Calculated properties

Hf3S7TeZr (P3m1) by rVV10 (remark: doubtful) -> density of states within about 0.4 eV of the Fermi level 0.198 states/eV per atom
Co9Nb2W (P4/mmm), neutral W vacancy (V(W)), 48-atom cell by PBEsol (remark: doubtful: the average over energy may be far from the value at the Fermi level itself, and can even change the other way) -> density of states within about 0.4 eV of the Fermi level 1.198 states/eV per atom
LaScAl4 (Pmma), Cd substituting for Al (site 1 of 3), 1 in 16 by LDA (VWN) -> density of states within about 0.4 eV of the Fermi level 0.622 states/eV per atom
AsCo4Ni4P3 (I4mm), at 2.5 GPa by r2SCAN -> density of states within about 0.4 eV of the Fermi level 0.348 states/eV per atom